AlB2-type ZrB2 in P6/mmm | PET-OMAD-S (machine-learned potential) | conventional cell volume 30.23 Å³ | number of formula units Z 1
CsSc3Sb2Te2 in R-3m, rhombohedral | r²SCAN+rVV10 | cell volume V (hexagonal axes, Z = 3) 718.8 Å³
TlCuUS3 in Cmcm | r2SCAN | volume of the conventional unit cell 579.8 Å³ | number of formula units Z 4
sulvanite (Cu3VS4) | PBE+D3 | unit cell volume (8 atoms) 149.8 Å³
orthorhombic Ca2Sn | r2SCAN | unit-cell volume (12 atoms) 382.8 Å³
lime (CaO) | optPBE-vdW | volume of the conventional unit cell (8 atoms) 113.2 Å³ | volume per atom 14.15 Å³
Ba2ZnUO6 in Fm-3m | r2SCAN | unit cell volume (40 atoms) 592.4 Å³ | volume per atom 14.81 Å³
Dy7AlS5 in C2/m, monoclinic | r2SCAN | unit-cell volume 1198 Å³ | number of atoms in the cell 52
BaHfS3 in R-3c, rhombohedral | HSE06 | cell volume (hexagonal axes, Z = 6) 739.1 Å³ | volume per atom 24.64 Å³
In2Al2P3As in P-4m2 | r2SCAN | unit-cell volume 188.7 Å³ | number of formula units Z 1
In3Ga4Sb3As4 in R3m | r2SCAN | volume of the unit cell (hexagonal axes) 1171 Å³ | number of atoms in the cell 42 | volume per atom 27.88 Å³
CaSc2ZrO6 in R3 | MACE-MPA-0 (machine-learned potential) | conventional cell volume (hexagonal axes, 30 atoms) 387.2 Å³